DFT results

anhydrite (CaSO4) (space group Cmcm) (+0.8% uniaxial strain along [100]) was studied in r2SCAN, where its lowest optical phonon at the zone centre (negative if imaginary) equals 60.25 cm⁻¹, its mean lattice thermal conductivity at 300 K equals 5.604 W/(m K) and its mean lattice thermal conductivity at 300 K with a single isotope of each element equals 5.656 W/(m K). Experimentally, unstrained CaSO4 (Cmcm) has a thermal conductivity of 5.2 W/(m K) (273 K).
MgPbSSe (space group P4/mmm) (on the lattice of MgCdSSe) was studied in r2SCAN, where its lowest optical phonon at the zone centre (negative if imaginary) equals 76.42 cm⁻¹.
Ti$_{2}$W (space group C2/m, #12) was studied in SevenNet-l3i5 (machine-learned potential), where its lowest optical phonon at the zone centre (negative if imaginary) equals 93.33 cm⁻¹.
L12 TaCo$_{3}$ (space group Pm-3m, #221) ((001) biaxial strain, ε = +0.75%) was studied in EAM (force field), where its lowest optical phonon at the zone centre (negative if imaginary) equals 154.7 cm⁻¹.
Within PBEsol, Fe$_{6}$ZnGe (space group P4/mmm, #123) ((001) biaxial strain, ε = +1.6%) is found to have a lowest optical phonon at the zone centre (negative if imaginary) of 163.3 cm⁻¹.
NaLuO2 (space group P63/mmc) (+1% uniaxial strain along [1-100]) was studied in r2SCAN, where its lowest optical phonon at the zone centre (negative if imaginary) equals 31.78 cm⁻¹, its mean electronic relative permittivity equals 3.417 and its long-wavelength refractive index (mean over directions) equals 1.848.
Zn4SnGeO8 (space group F-43m) was studied in rigid-ion Morse (force field), where its lowest optical phonon at the zone centre (negative if imaginary) equals 129.9 cm⁻¹.
chalcopyrite CuTlSe$_{2}$ (lattice fixed to that of CuInSe$_{2}$) was studied in r2SCAN, where its lowest optical phonon at the zone centre (negative if imaginary) equals 41.26 cm⁻¹.
Within r2SCAN, PtCu4 (space group I4/m) is found to have a lowest optical phonon at the zone centre (negative if imaginary) of 131.9 cm⁻¹.
Within PBEsol, Ti2Pt2PbSi (space group R3m) is found to have a lowest optical phonon at the zone centre (negative if imaginary) of 77.06 cm⁻¹.
Within PET-OMat-S (machine-learned potential), NbMo$_{4}$Si (space group Amm2, #38) (+1% [001] uniaxial strain) is found to have a lowest optical phonon at the zone centre (negative if imaginary) of 85.51 cm⁻¹.
Within PET-OMat-S (machine-learned potential), Nb5VMo2 (space group C2) is found to have a lowest optical phonon at the zone centre (negative if imaginary) of 147.3 cm⁻¹.
Within PET-MAD-S 1.6 (machine-learned potential), K2 P1 Rb1 (space group Fm-3m, No. 225) is found to have a lowest optical phonon at the zone centre (negative if imaginary) of 74.91 cm⁻¹.
MgRuO$_{4}$ (space group Pnc2, #30) ((001) biaxial strain, ε = +0.8%) was studied in r2SCAN, where its lowest optical phonon at the zone centre (negative if imaginary) equals 140.6 cm⁻¹.
CdSn$_{2}$I$_{6}$ (space group C2/m, #12) (+1% [100] uniaxial strain) was studied in rVV10, where its lowest optical phonon at the zone centre (negative if imaginary) equals 19.08 cm⁻¹.
LaHS2 (space group P21/m) (-2% uniaxial strain along [100]) was studied in PBEsol, where its lowest optical phonon at the zone centre (negative if imaginary) equals -168.8 cm⁻¹.
CuPbBi (space group F-43m, #216) was studied in optB88-vdW, where its lowest optical phonon at the zone centre (negative if imaginary) equals 60.12 cm⁻¹.
Within MACE-MPA-0 (machine-learned potential), WCo$_{2}$Cu (space group I4/mmm, #139) (lattice fixed to that of WRh$_{2}$Cu) is found to have a lowest optical phonon at the zone centre (negative if imaginary) of 98.51 cm⁻¹.
Within r2SCAN, KRhF$_{6}$ (space group R-3, #148) (at 15 GPa) is found to have a lowest optical phonon at the zone centre (negative if imaginary) of -341.0 cm⁻¹.
Within SevenNet-l3i5 (machine-learned potential), HfCo4Pt (space group F-43m) is found to have a lowest optical phonon at the zone centre (negative if imaginary) of 70.14 cm⁻¹.
Within PBEsol, Cs$_{2}$Y$_{2}$S$_{3}$Te (space group P3m1, #156) ((0001) biaxial strain, ε = -3%) is found to have a lowest optical phonon at the zone centre (negative if imaginary) of 40.28 cm⁻¹.
Within PET-OMAD-S (machine-learned potential), NbInSn (space group Cmcm, #63) is found to have a lowest optical phonon at the zone centre (negative if imaginary) of 69.23 cm⁻¹.
Within vdW-DF3-opt1, YScCdAg (space group F-43m, #216) is found to have a lowest optical phonon at the zone centre (negative if imaginary) of 70.62 cm⁻¹.
Within PBEsol, Mo2GeSi3 (space group Cm) is found to have a lowest optical phonon at the zone centre (negative if imaginary) of 180.1 cm⁻¹, an electron-phonon coupling constant λ of 0.099 and an electrons' mean free path at 300 K of 31.75 nm.
Within HSE06, LiRuF$_{6}$ (space group R-3, #148) is found to have a lowest optical phonon at the zone centre (negative if imaginary) of 54.26 cm⁻¹.
Within LDA, AlB2-type VB$_{2}$ (+3% strain along [0001], no Poisson relaxation) is found to have a lowest optical phonon at the zone centre (negative if imaginary) of 470.5 cm⁻¹.
Within r2SCAN, LaRuAs$_{2}$ (space group R-3m, #166) is found to have a lowest optical phonon at the zone centre (negative if imaginary) of 111.3 cm⁻¹.
TaRhCu2 (space group I4/mmm) was studied in PET-MAD-S 1.6 (machine-learned potential), where its lowest optical phonon at the zone centre (negative if imaginary) equals 135.3 cm⁻¹.
Within PBEsol, Y$_{3}$RhAl$_{3}$Sn$_{2}$ (space group P-62m, #189) is found to have a lowest optical phonon at the zone centre (negative if imaginary) of 108.6 cm⁻¹, a resistivity from phonons at 300 K (in the basal plane) of 32.75 μΩ cm, a resistivity from phonons at 300 K (along c) of 30.11 μΩ cm, an electron-phonon coupling constant λ of 0.221 and an electrons' mean free path at 300 K of 10.10 nm.
Within MACE-MPA-0 (machine-learned potential), Sc2GeSb (space group R-3m) (on the lattice of Sc2SnSb) is found to have a lowest optical phonon at the zone centre (negative if imaginary) of 96.87 cm⁻¹.
Rb$_{2}$NaLiS$_{2}$ (space group P-4m2, #115) was studied in SevenNet-l3i5 (machine-learned potential), where its lowest optical phonon at the zone centre (negative if imaginary) equals 61.43 cm⁻¹.
Mg2CdZnTe4 (space group P-4m2) (at 3 GPa) was studied in PBEsol, where its lowest optical phonon at the zone centre (negative if imaginary) equals 21.29 cm⁻¹, its mean electronic relative permittivity equals 7.097 and its long-wavelength refractive index (mean over directions) equals 2.664.